DFT results

Calculations on rhombohedral Ta2CSe2 (R-3m, #166) with r2SCAN+rVV10 yield a CIE 1976 lightness of 64, a CIELAB a* of 8, a yellowness (b*) of 2 and a CIELAB chroma C* of 9.

With r²SCAN, we obtain for monoclinic Y3PO3 (C2/m, #12) a density-of-states mass of conduction electrons of 3.2 m_0, a NC (300 K) of 1.4e+20 cm^-3, an energy of the next conduction band above the lowest one of 0.09 eV, a hole mass of 0.45 m_0, a hole DOS mass mdh of 2.0 m_0 and an effective density of states in the valence band at 300 K of 7e+19 cm^-3.

With GW (G₀W₀@r2SCAN), we obtain for NaHS (I4/m) a calculated bandgap energy of 5.03 eV.

Calculations on orthorhombic Ti3W6AlTa2 (Imm2, #44) with vdW-DF (remark: doubtful: it includes the strain energy of another functional's geometry) yield an enthalpy of formation of -0.04 eV atom⁻¹.

With r²SCAN, we obtain for ScZr2FeCu2Al3 (Amm2) a Drude plasma energy ħΩ_p of 1.79 eV, a root-mean-square Fermi velocity of 1.98 ×10⁵ m/s, a ρλ of 33.0 ×10⁻¹⁶ Ω m², a lowest plasma frequency ωp of 1.29 eV, an ωp,max of 2.21 eV and a ρ × λ (best axis) of 24.2 ×10⁻¹⁶ Ω m².

Calculations on GdZrF7 (P21) with r²SCAN yield a shortest Zr–F bond length of 2.01 angstrom and a shortest Gd–F bond length of 2.21 angstrom.

With r2SCAN+rVV10 with HSE06 band edges, we obtain for a substitutional Br impurity at the S site in rhombohedral indium monosulfide (InS) (R3m, #160) (Wyck. 3a, frac. coords. 0 0 0.29, most defect-favoring growth limit) a defect formation energy ΔHD,q (q = +1, EF = EV) of -0.28 eV, a defect formation energy ΔHD,q (q = 0, EF = EV) of 1.34 eV and a defect formation energy ΔHD,q (q = -1, EF = EV) of 3.01 eV.

With r²SCAN, we obtain for Pd5PtAl6 (Immm) a Drude plasma energy ħΩ_p of 7.19 eV, a root-mean-square Fermi velocity of 9.83 ×10⁵ m/s, a ρλ of 9.71 ×10⁻¹⁶ Ω m², a lowest plasma frequency ωp of 6.92 eV, an ωp,max of 7.48 eV and a ρ × λ (best axis) of 9.07 ×10⁻¹⁶ Ω m².